DFT results

## rhombohedral Ti3Fe8Al (space group R3m)
r²SCAN results
Vzz at the Al nucleus: 0.09 ×10²¹ V/m²
Al-site field-gradient asymmetry parameter: 0.00
magnitude of e²qQ/h at the Al site: 0.303 MHz
highest-frequency Al NQR line: 0.091 MHz

## La3Ru2Sn3 (space group C2/m)
r²SCAN results
remark: metallic, and in good metals electrons carry most of the heat
K/μ: 2.05
vl: 3.83 km s⁻¹
vt: 2.08 km s⁻¹
mean acoustic wave velocity: 2.32 km s⁻¹
Debye temperature TD: 233 K
κ_min: 0.51 W m⁻¹ K⁻¹

## monoclinic YFeO3 (space group C2/m)
HSE results
largest sphere-integrated Fe moment magnitude: 3.96 μB
largest sphere-integrated O moment magnitude: 0.19 μB

## Ca5MgBr12 (space group C2/m)
r2SCAN + SOC results
bandgap (r2SCAN, SOC included): 4.85 eV